Calculated properties

crystal & symmetry & method & result \\
\hline
VPd2Cu2 & C2/m & DFT (r2SCAN) & volume of the conventional unit cell (10 atoms) 133.2 Å³ \\
spinel mercury chromium sulfide & - & DFT (r2SCAN) & unit cell volume (Z = 8) 1091 Å³; volume per atom 19.49 Å³ \\
Hg₄Zr₁₂N₁₁ & No. 164 & DFT (r2SCAN) & cell volume V 379.4 Å³; number of formula units Z 1; volume per atom 14.05 Å³ \\
Bi₄P₄TeS₅ & No. 10 & DFT (PBEsol) & unit cell volume 335.2 Å³; number of formula units Z 1; volume per atom 23.94 Å³ \\